{"formula": "non-crystalline W45Al25Hf15Si15", "xc": "DFT (r2SCAN)", "remark": "a learned potential made the glass; some cells are partly ordered; this method failed its lab check", "thermal conductivity at 100 K [W/m·K]": 1.54, "thermal conductivity at 150 K [W/m·K]": 2.18, "thermal conductivity at 200 K [W/m·K]": 2.79, "thermal conductivity at 250 K [W/m·K]": 3.39, "thermal conductivity at 400 K [W/m·K]": 5.20, "thermal conductivity at 500 K [W/m·K]": 6.42}
{"formula": "Mo51Si49 glass", "xc": "DFT (r2SCAN)", "remark": "a learned potential made the glass; this method failed its lab check", "thermal conductivity at 600 K [W/m·K]": 7.93}
{"formula": "amorphous Cu56B22P22", "xc": "DFT (r2SCAN)", "remark": "a learned potential made the glass; this method failed its lab check", "thermal conductivity at 100 K [W/m·K]": 1.18, "thermal conductivity at 150 K [W/m·K]": 1.66, "thermal conductivity at 200 K [W/m·K]": 2.11, "thermal conductivity at 250 K [W/m·K]": 2.56, "thermal conductivity at 400 K [W/m·K]": 3.85, "thermal conductivity at 500 K [W/m·K]": 4.67}
{"formula": "non-crystalline Ni63Zr37", "xc": "DFT (r2SCAN)", "remark": "a learned potential made the glass; this method failed its lab check", "thermal conductivity at 600 K [W/m·K]": 9.37}
{"formula": "amorphous Ni61Si23Mg16", "xc": "DFT (r2SCAN)", "remark": "a learned potential made the glass; this method failed its lab check", "thermal conductivity at 100 K [W/m·K]": 2.52, "thermal conductivity at 150 K [W/m·K]": 3.62, "thermal conductivity at 200 K [W/m·K]": 4.65, "thermal conductivity at 250 K [W/m·K]": 5.65, "thermal conductivity at 400 K [W/m·K]": 8.50, "thermal conductivity at 500 K [W/m·K]": 10.3}